We ran HSE06 hybrid DFT on iridium replacing hafnium in hafnium-oxygen glass (33.3 at.% Hf and 66.7 at.% O) (site-averaged) (remark: this method failed its lab check; a learned potential made the glass) and found that its U_eff = E(q+1) + E(q−1) − 2E(q) at q = 0 is 0.73 eV, its U_eff = E(q+1) + E(q−1) − 2E(q) at q = -1 is 1.30 eV and its U_eff = E(q+1) + E(q−1) − 2E(q) at q = -2 is -0.07 eV.

When osmium replacing titanium in titanium-oxygen glass (33.3 at.% Ti and 66.7 at.% O) (site-averaged) is calculated with HSE06 hybrid DFT (remark: this method failed its lab check; a learned potential made the glass), the U_eff = E(q+1) + E(q−1) − 2E(q) at q = +1 is 0.86 eV, the U_eff = E(q+1) + E(q−1) − 2E(q) at q = 0 is 0.60 eV and the U_eff = E(q+1) + E(q−1) − 2E(q) at q = -1 is 0.25 eV.